DFT results

With DFT-r2SCAN, we obtain for the amorphous Al₂O₃/crystalline Mo₃WN₄ interface, with 2 interfacial O atoms per nm² (remark: a learned potential made the glass) a vacuum WF of the gate electrode with the dielectric removed of 4.823 eV and an unrelaxed W_sep of 2.768 J/m2.

With DFT-r2SCAN, we obtain for the amorphous ZrO₂/Zr₃W interface (remark: a learned potential made the glass) a vacuum WF of the gate electrode with the dielectric removed of 3.470 eV and an unrelaxed W_sep of 3.906 J/m2.